Calculated properties

AgWCl6 [P-1, No. 2] was studied in r2SCAN+U+rVV10, where its occupation n_4d per Ag atom equals 9.9, its occupied Ag 4d band center relative to the valence band maximum equals -2.44 eV, its occupation n_5d per W atom equals 4.1, its occupation n_3p per Cl atom equals 5.4 and its occupied Cl 3p band center relative to the valence band maximum equals -3.27 eV.

Within DFT (r2SCAN), BaSrAl4S4Se4 [C222, No. 21] (P = 2 GPa) is found to have a longest Ba–neighbour distance in the first coordination sphere of 3.275 Å and a volume change of -5.079 %.